First-principles data

Q: What does PET-MAD-S 1.6 (machine-learned potential) give for AlGaCu₂S₃Se (P1) (in the Cu₂InAlS₃Se lattice)?
A: The lowest optical phonon frequency at Γ (imaginary shown as negative) is 69.70 cm-1.